* Mg3Zn7Te10 (space group P-4m2): r2SCAN meta-GGA net moment 0.00 μB/formula unit
* CsRbPuO3 (space group No. 15): r2SCAN+U total magnetic moment 4.00 μB/formula unit
* digallium pentatelluride (space group No. 87): r2SCAN+rVV10 magnetic moment 0.00 μB/formula unit
* ScIn2N3 (space group No. 186): r2SCAN meta-GGA total spin moment 0.00 μB per formula unit
* KLaSnRuO6 (space group F-43m): GGA-PBEsol (remark: another spin order may be lower) total magnetization per formula unit 2.00 μB
* ScAl3C3 (space group No. 194): r2SCAN meta-GGA total magnetic moment 0.00 μB/formula unit
* Rb2KFeF5 (space group No. 56): r2SCAN+U (remark: the magnetic order is undecided) net magnetic moment 4.00 μB/formula unit
* AlVCl4I2 (space group C2/m): HSE06 hybrid DFT (remark: another spin order may be lower) magnetic moment 2.0 μB per formula unit
* Fe3Ni (space group No. 71): r2SCAN meta-GGA total magnetization per formula unit 9.00 μB
* Ir6Al19 (space group No. 12): r2SCAN meta-GGA net magnetic moment 0.00 μB/formula unit
* BiSbO2Se (space group No. 107): r2SCAN+rVV10 net moment 0.00 μB/formula unit
* InSbTe2 (space group No. 160): r2SCAN+rVV10 magnetic moment 0.00 μB/formula unit